Computed values

Compound & Symmetry & System & Theory & Single-grain lattice thermal conductivity κ$_{l}$ (b axis, 100 nm grain) [W/mK] & Intragranular κ$_{lat}$ along the c axis (grain size 100 nm) [W/mK] \\
\hline
AgAlSi$_{3}$O$_{8}$ & P$\bar{1}$ & T = 300 K & r2SCAN & 1.5 & 1.4 \\